First-principles data

In3ClF2 (P21/m) | HSE06 with spin-orbit coupling where it matters, averaged at 300 K | average effective mass of holes with the HSE06 hybrid functional 0.46 m₀